{"formula": "Y2Cu3Si", "sg": "#69", "case": "v_Si[0] defect, supercell size: 36 atoms", "xc": "DFT-r2SCAN", "average displacement of first-nearest-neighbor atoms away from the defect site [Å]": 0.059, "max. displacement of host atoms [Å]": 0.066}
{"formula": "Ti7Al", "sg": "#225", "case": "v_Ti[0] defect (next to 2 Al and 10 Ti), supercell size: 32 atoms", "xc": "DFT-r2SCAN", "average displacement of first-nearest-neighbor atoms away from the defect site [Å]": 0.030, "max. displacement of host atoms [Å]": 0.065}
{"formula": "In5Ga2P2As5", "sg": "#44", "case": "As_In[0] defect (next to 3 As and 1 P), supercell size: 28 atoms", "xc": "DFT-PBEsol", "average displacement of first-nearest-neighbor atoms away from the defect site [Å]": -0.015, "max. displacement of host atoms [Å]": 0.047}
{"formula": "Mg6IrPd2", "sg": "P-3m1", "case": "neutral Pd vacancy, 36-atom cell", "xc": "DFT-r2SCAN", "average displacement of first-nearest-neighbor atoms away from the defect site [Å]": -0.002, "max. displacement of host atoms [Å]": 0.245}